Calculated properties

We ran HSE03 on the (100) surface of Ti$_2$IrGe$_2$ (titanium iridium germanide) in No. 128 (9.6 Å thick layer) and found that its density of states within about 0.2 eV of the Fermi energy is 0.371 states/eV per atom.
We ran r2SCAN+D4+SOC on a CuClI(100) slab in No. 2 (16.2 Å thick layer) and found that its density of states within about 0.2 eV of the Fermi energy is 0.855 states/eV per atom.